DFT results

Within r2SCAN+rVV10, a Pb(111) contact to 1L ZrSe₃ (remark: the sheet didn't stay whole) is found to have an ideal work of separation (unrelaxed) of 0.899 J/m², a height of the monolayer above the substrate surface of 3.04 Å, a contact work function of 3.96 eV and a vacuum-level shift ΔE_vac upon sheet adsorption of 1.14 eV.

a PtTe₂ contact to 1L GeSe was studied in r2SCAN+rVV10, where its ideal work of separation (unrelaxed) equals 0.360 J/m², its height of the monolayer above the substrate surface equals 3.303 Å, its contact work function equals 4.398 eV and its vacuum-level shift ΔE_vac upon sheet adsorption equals 0.012 eV.

a VSe₂ contact to 1L PdSe₂ was studied in r2SCAN+rVV10, where its ideal work of separation (unrelaxed) equals 0.313 J/m², its height of the monolayer above the substrate surface equals 3.085 Å, its contact work function equals 5.216 eV and its vacuum-level shift ΔE_vac upon sheet adsorption equals -0.005 eV.

Within r2SCAN+rVV10, a Cu(100) contact to 1L Bi₂Se₃ (remark: the sheet didn't stay whole) is found to have an ideal work of separation (unrelaxed) of 1.781 J/m², a height of the monolayer above the substrate surface of 2.055 Å and a contact work function of 4.642 eV.

a Ti₃C₂Cl₂ contact to 1L α-In₂Se₃ (tetrahedral In down) was studied in r2SCAN+rVV10, where its ideal work of separation (unrelaxed) equals 0.233 J/m², its height of the monolayer above the substrate surface equals 3.42 Å, its contact work function equals 4.27 eV and its vacuum-level shift ΔE_vac upon sheet adsorption equals 1.44 eV.

a CoSi₂(111) contact to 1L SnS₂ was studied in r2SCAN+rVV10, where its ideal work of separation (unrelaxed) equals 0.862 J/m², its height of the monolayer above the substrate surface equals 2.19 Å and its contact work function equals 5.14 eV.

a ZrC(100) contact to 1L PbI₂ was studied in r2SCAN+rVV10, where its ideal work of separation (unrelaxed) equals 0.312 J/m², its height of the monolayer above the substrate surface equals 3.384 Å, its contact work function equals 3.940 eV and its vacuum-level shift ΔE_vac upon sheet adsorption equals -0.154 eV.

a HfN(100) contact to 1L BiOCl was studied in r2SCAN+rVV10, where its ideal work of separation (unrelaxed) equals 1.07 J/m², its height of the monolayer above the substrate surface equals 2.70 Å, its contact work function equals 2.25 eV and its vacuum-level shift ΔE_vac upon sheet adsorption equals 1.65 eV.

Within r2SCAN+rVV10, a PtTe₂ contact to 1L ZrSe₂ is found to have an ideal work of separation (unrelaxed) of 0.283 J/m², a height of the monolayer above the substrate surface of 3.38 Å, a contact work function of 4.41 eV and a vacuum-level shift ΔE_vac upon sheet adsorption of 0.752 eV.

Within r2SCAN+rVV10, a Cr(110) contact to 1L TiS₃ (remark: the sheet didn't stay whole) is found to have an ideal work of separation (unrelaxed) of 4.451 J/m², a height of the monolayer above the substrate surface of 1.774 Å, a contact work function of 4.978 eV and a vacuum-level shift ΔE_vac upon sheet adsorption of -0.149 eV.

Within r2SCAN+rVV10, monolayer HfSe2 on Mo(100) is found to have an ideal work of separation (unrelaxed) of 2.108 J/m², a height of the monolayer above the substrate surface of 1.813 Å, a contact work function of 3.915 eV and a vacuum-level shift ΔE_vac upon sheet adsorption of 0.881 eV.

a Td-MoTe₂ contact to 1L SnSe₂ was studied in r2SCAN+rVV10, where its ideal work of separation (unrelaxed) equals 0.247 J/m², its height of the monolayer above the substrate surface equals 3.448 Å, its contact work function equals 4.673 eV and its vacuum-level shift ΔE_vac upon sheet adsorption equals 0.573 eV.

Within r2SCAN+rVV10, a Bi(01-12) contact to 1L PdSe₂ is found to have an ideal work of separation (unrelaxed) of 0.388 J/m², a height of the monolayer above the substrate surface of 3.30 Å, a contact work function of 4.07 eV and a vacuum-level shift ΔE_vac upon sheet adsorption of 0.374 eV.

monolayer MoSSe (S side down) on V(100) was studied in r2SCAN+rVV10 (remark: the sheet didn't stay whole), where its ideal work of separation (unrelaxed) equals 5.053 J/m², its height of the monolayer above the substrate surface equals 1.481 Å, its contact work function equals 3.794 eV and its vacuum-level shift ΔE_vac upon sheet adsorption equals 0.887 eV.

an In(001) contact to 1L SnSe₂ was studied in r2SCAN+rVV10, where its ideal work of separation (unrelaxed) equals 0.969 J/m², its height of the monolayer above the substrate surface equals 2.241 Å and its contact work function equals 4.170 eV.

Within r2SCAN+rVV10, a TaN(110) contact to 1L ZrSe₂ is found to have an ideal work of separation (unrelaxed) of 1.804 J/m², a height of the monolayer above the substrate surface of 2.454 Å, a contact work function of 4.481 eV and a vacuum-level shift ΔE_vac upon sheet adsorption of 0.516 eV.

a Ta₂Se contact to 1L GeS was studied in r2SCAN+rVV10, where its ideal work of separation (unrelaxed) equals 0.344 J/m², its height of the monolayer above the substrate surface equals 3.168 Å, its contact work function equals 3.809 eV and its vacuum-level shift ΔE_vac upon sheet adsorption equals 0.177 eV.

a NiAl(110) contact to 1L MoTe₂ was studied in r2SCAN+rVV10, where its ideal work of separation (unrelaxed) equals 0.714 J/m², its height of the monolayer above the substrate surface equals 2.68 Å, its contact work function equals 4.89 eV and its vacuum-level shift ΔE_vac upon sheet adsorption equals -0.663 eV.

Within r2SCAN+rVV10, a Td-WTe₂ contact to 1L BiOBr is found to have an ideal work of separation (unrelaxed) of 0.218 J/m², a height of the monolayer above the substrate surface of 3.439 Å, a contact work function of 4.441 eV and a vacuum-level shift ΔE_vac upon sheet adsorption of 0.201 eV.

Within r2SCAN+rVV10, a Mo(110) contact to 1L PbI₂ (remark: the sheet didn't stay whole) is found to have an ideal work of separation (unrelaxed) of 2.17 J/m², a height of the monolayer above the substrate surface of 2.51 Å, a contact work function of 4.60 eV and a vacuum-level shift ΔE_vac upon sheet adsorption of 0.0221 eV.

a RuAl(110) contact to 1L h-BN was studied in r2SCAN+rVV10, where its ideal work of separation (unrelaxed) equals 0.391 J/m², its height of the monolayer above the substrate surface equals 3.42 Å, its contact work function equals 4.814 eV and its vacuum-level shift ΔE_vac upon sheet adsorption equals -0.754 eV.

Within r2SCAN+rVV10, monolayer InSe on AuAl2(111) is found to have an ideal work of separation (unrelaxed) of 0.504 J/m², a height of the monolayer above the substrate surface of 2.61 Å, a contact work function of 4.42 eV and a vacuum-level shift ΔE_vac upon sheet adsorption of -0.0610 eV.

Within r2SCAN+rVV10, an Ag(100) contact to 1L phosphorene is found to have an ideal work of separation (unrelaxed) of 0.945 J/m², a height of the monolayer above the substrate surface of 2.569 Å, a contact work function of 4.299 eV and a vacuum-level shift ΔE_vac upon sheet adsorption of 0.186 eV.

Within r2SCAN+rVV10, an Ir(110) contact to 1L HfSe₂ (remark: the sheet didn't stay whole) is found to have an ideal work of separation (unrelaxed) of 2.011 J/m², a height of the monolayer above the substrate surface of 2.148 Å and a contact work function of 4.844 eV.

a ZrN(100) contact to 1L WSe₂ was studied in r2SCAN+rVV10, where its ideal work of separation (unrelaxed) equals 0.882 J/m², its height of the monolayer above the substrate surface equals 3.03 Å, its contact work function equals 2.21 eV and its vacuum-level shift ΔE_vac upon sheet adsorption equals 1.55 eV.